{"compound": "Fe11O16", "space_group": "Imma", "system": "couplings: orders-hse06, transition: Néel, kelvin: 300", "method": "HSE06 fit to orders, Monte Carlo", "remark": "classical, and 1060 K with the quantum factor", "Néel temperature from HSE06 energy mapping [K]": 750}
{"compound": "LiNi5CoO8", "space_group": "Immm", "system": "transition: Néel", "method": "HSE06 fit to orders, Monte Carlo", "Néel temperature from HSE06 energy mapping [K]": 303}